| Crystal | Symmetry | Functional | Remark | Result |
|---|---|---|---|---|
| NaSnP | P63mc | r2SCAN | signs depend on the cell's orientation | second harmonic generation (SHG) coefficient d33 -29.6 pm/V; second harmonic generation (SHG) coefficient d31 11.4 pm/V |
| strontium gallate | Ama2 | r2SCAN | signs depend on the cell's orientation | second harmonic generation (SHG) coefficient d33 1.47 pm/V; second harmonic generation (SHG) coefficient d32 -1.10 pm/V; second harmonic generation (SHG) coefficient d31 -0.55 pm/V |
| SbO2F | Cc | r2SCAN | signs depend on the cell's orientation | second harmonic generation (SHG) coefficient d33 6.45 pm/V; second harmonic generation (SHG) coefficient d13 5.69 pm/V; second harmonic generation (SHG) coefficient d11 5.68 pm/V; second harmonic generation (SHG) coefficient d32 2.21 pm/V; second harmonic generation (SHG) coefficient d12 1.66 pm/V; second harmonic generation (SHG) coefficient d31 0.44 pm/V |
| TlSmP2Se6 | P21 | r2SCAN | signs depend on the cell's orientation | second harmonic generation (SHG) coefficient d22 38.0 pm/V; second harmonic generation (SHG) coefficient d23 8.56 pm/V; second harmonic generation (SHG) coefficient d16 4.01 pm/V; second harmonic generation (SHG) coefficient d14 -2.12 pm/V |
| indium(III) telluride | I41md | r2SCAN | signs depend on the cell's orientation | second harmonic generation (SHG) coefficient d33 18.8 pm/V; second harmonic generation (SHG) coefficient d31 -7.92 pm/V |
| SiC | P3m1 | r2SCAN | signs depend on the cell's orientation | second harmonic generation (SHG) coefficient d33 9.45 pm/V; second harmonic generation (SHG) coefficient d31 -5.52 pm/V; second harmonic generation (SHG) coefficient d22 -4.77 pm/V |
| RbMgAsO4·6H2O | Pmn21 | r2SCAN | signs depend on the cell's orientation | second harmonic generation (SHG) coefficient d33 0.71 pm/V; second harmonic generation (SHG) coefficient d32 -0.51 pm/V; second harmonic generation (SHG) coefficient d31 -0.38 pm/V |
| Ba2In2O5 | I-42m | r2SCAN | signs depend on the cell's orientation | second harmonic generation (SHG) coefficient d14 8.96 pm/V |
| MgZnSeS | R3m | r2SCAN | signs depend on the cell's orientation | second harmonic generation (SHG) coefficient d22 8.53 pm/V; second harmonic generation (SHG) coefficient d33 -6.45 pm/V; second harmonic generation (SHG) coefficient d31 3.64 pm/V |
| AlPS4 | P-42c | r2SCAN | signs depend on the cell's orientation | second harmonic generation (SHG) coefficient d14 7.40 pm/V |
| Cu2SiO3 | Imm2 | r2SCAN | signs depend on the cell's orientation | second harmonic generation (SHG) coefficient d31 10.0 pm/V; second harmonic generation (SHG) coefficient d32 3.90 pm/V; second harmonic generation (SHG) coefficient d33 -3.33 pm/V |
| Ag2AlBO4 | I-4 | r2SCAN | signs depend on the cell's orientation | second harmonic generation (SHG) coefficient d14 -4.90 pm/V; second harmonic generation (SHG) coefficient d31 1.01 pm/V |
| CaAs2S4 | P1 | r2SCAN | signs depend on the cell's orientation | second harmonic generation (SHG) coefficient d14 -6.69 pm/V; second harmonic generation (SHG) coefficient d32 -6.67 pm/V; second harmonic generation (SHG) coefficient d12 -6.47 pm/V; second harmonic generation (SHG) coefficient d16 3.24 pm/V |
| AgMg2AlSe4 | I-42m | r2SCAN | signs depend on the cell's orientation | second harmonic generation (SHG) coefficient d14 -4.97 pm/V |
| BaZnGeSe4 | Ama2 | r2SCAN | signs depend on the cell's orientation | second harmonic generation (SHG) coefficient d32 -27.5 pm/V; second harmonic generation (SHG) coefficient d31 26.5 pm/V; second harmonic generation (SHG) coefficient d33 -0.70 pm/V |
| Y11Nb3O24 | P1 | r2SCAN | signs depend on the cell's orientation | second harmonic generation (SHG) coefficient d32 0.76 pm/V; second harmonic generation (SHG) coefficient d33 -0.63 pm/V; second harmonic generation (SHG) coefficient d23 -0.51 pm/V; second harmonic generation (SHG) coefficient d11 0.40 pm/V; second harmonic generation (SHG) coefficient d12 0.33 pm/V; second harmonic generation (SHG) coefficient d22 0.30 pm/V |